Crystal	Space group	System	Functional	Unit-cell parameter c [Å]	Calculated density [g/cm^3]	Average distance from each atom to its closest neighbor [Å]	d_min(B–first shell) [Å]	d_max from B to its first coordination shell [Å]	Mean transverse strain ε_trans [%]
AlBN2	P-4m2	-1.5% uniaxial strain along [100]	r2SCAN	8.238	3.443	1.704	1.627	1.650	0.220